Formula & Space group & Method & Cell volume V (36 atoms) [Å³] \\
\hline
Mg3Pd13Sb2 & I4/mmm & r2SCAN meta-GGA & 593.3 \\